Computed values

| formula | method | RPA formation energy [eV/atom] | RPA cohesive energy [eV/atom] |
|---|---|---|---|
| cotunnite-type BaBrCl | the RPA on formation and cohesion (on r2SCAN's orbitals) | -2.71 | 4.09 |